CdBe3S3Se (Pmm2, no. 25) by MACE-MPA-0 (machine-learned potential) → unit cell volume 142.2 Å³, number of formula units Z 1
Ga2SeS (R3m, no. 160) by r2SCAN+D3(BJ) → volume of the unit cell (hexagonal axes) 275.1 Å³, number of formula units Z 3, volume per atom 22.92 Å³
Co4Ga3Ge (P4/mmm, no. 123) by r²SCAN → conventional cell volume 93.84 Å³, number of atoms in the cell 8
B2 nickel monoaluminide by LDA → cell volume (2 atoms) 22.75 Å³
ZrTaC2 (R-3m, no. 166) by PBE → conventional cell volume (hexagonal axes, 12 atoms) 144.6 Å³, volume per atom 12.05 Å³
Au2CuClBr2 (P3m1, no. 156) by PBE+D3(BJ) → conventional cell volume 123.9 Å³, number of formula units Z 1, volume per atom 20.66 Å³
2H-germanium by PBE → cell volume (4 atoms) 96.57 Å³
VCr2C2 (Cmc21) by PBEsol → volume of the unit cell 178.8 Å³, number of atoms in the cell 20
Sc2GeSi2 (P4/mbm, no. 127) by SG4 → cell volume V (Z = 2) 173.9 Å³
NaNbO3 (R3c) by r2SCAN+rVV10 → cell volume (hexagonal axes, Z = 6) 355.2 Å³
geversite (platinum diantimonide) by mBEEF → unit cell volume 265.8 Å³, number of formula units Z 4, volume per atom 22.15 Å³
Nb7Au (P4/mmm, no. 123) by GFN1-xTB (tight binding) → cell volume V 143.2 Å³, number of atoms in the cell 8